Simulation summary

[PBE] TiAl3 [P4/mmm]: volume of the unit cell = 65.98 Å³, number of atoms in the cell = 4, volume per atom = 16.49 Å³
[r2SCAN] λ-Ta2O5: cell volume (Z = 2) = 172.3 Å³
[r2SCAN] antifluorite Na2O: volume of the conventional unit cell (Z = 4) = 166.1 Å³, volume per atom = 13.84 Å³
[PBE] monoclinic Cs4As2O7 [Cm, No. 8]: conventional cell volume = 674.7 Å³, number of formula units Z = 2, volume per atom = 25.95 Å³
[optB88-vdW] tetragonal BaCdBiF [P4/nmm, No. 129]: cell volume V (8 atoms) = 224.4 Å³, volume per atom = 28.05 Å³
[SevenNet-l3i5 (machine-learned potential)] alpha-AlPO4: cell volume V (18 atoms) = 248.0 Å³
[r2SCAN] orthorhombic MgTiAu2 [Pmmm, No. 47]: unit cell volume = 137.8 Å³, number of atoms in the cell = 8
[r2SCAN] orthorhombic CoNiB [Pnma, No. 62]: cell volume = 104.6 Å³, number of formula units Z = 4